Task: estimate the r²SCAN result for TmNiB4 (Pbam) (remark: metallic, and in good metals electrons carry most of the heat).
Answer: bulk over shear modulus 1.34, longitudinal sound speed 7.25 km/s, transverse sound speed 4.44 km/s, mean sound speed 4.90 km/s, Debye temperature 693 K and minimum lattice thermal conductivity 2.0 W/(m K)